Simulation summary

* monoclinic ZnInAlSnN$_4$ [Pc], nitrogen monovacancy (V$_{\mathrm{N}}$): the study of a defect in DD-RSH-CAM (with r2SCAN+rVV10's lattice and size correction) distance of the anion vacancy's deepest level from a band edge, by DD-RSH-CAM 0.44 eV